Computed values

crystal  space group  theory  result
La2Zn5Al  Cmcm  r2SCAN  aluminum 3p occupation number per atom 2.8; centroid of the occupied Al 3p PDOS (EF = 0) -1.58 eV
AuIn6Sn2  P-62m  r2SCAN  volume 25.8 Å3/atom